Computed values

r2SCAN meta-GGA run on In₃IrY₈ in P6₃mc, #186 finished: energy above the convex hull = 0.0 meV per atom, E_coh = 4.55 eV/atom, total DOS at the Fermi energy = 0.09 per eV per atom, band value of the electronic specific heat coefficient = 2.5 mJ/(mol K²), mass per unit volume = 6.19 g/cm³, spin-orbit-corrected formation energy per atom = -0.609 eV/atom
r2SCAN meta-GGA run on Zn₃HgK₂F₁₂ in C2/m, #12 finished: energy above the convex hull = 47 meV per atom, E_coh = 3.21 eV/atom, total DOS at the Fermi energy = 0.24 per eV per atom, band value of the electronic specific heat coefficient = 10.3 mJ/(mol K²), mass per unit volume = 4.18 g/cm³, spin-orbit-corrected formation energy per atom = -2.264 eV/atom